| formula | space group | theory | result |
|---|---|---|---|
| BaAg2 | No. 191 | r2SCAN meta-GGA | volume of the conventional unit cell 89.00 Å³; number of atoms in the cell 3 |
| Zr2Sb | No. 129 | r²SCAN+D3(BJ)+SOC | unit cell volume (Z = 2) 133.5 Å³ |
| Ca2CuBe2P3 | No. 194 | r2SCAN meta-GGA | volume of the conventional unit cell (Z = 2) 273.3 Å³ |
| FePTe | No. 14 | PBE0 | conventional cell volume 194.9 Å³; number of formula units Z 4 |